Simulation summary

At the PET-OMAD-S (machine-learned potential) level, zincblende GaSb shows a unit cell volume of 228.1 Å³ and a number of formula units Z of 4.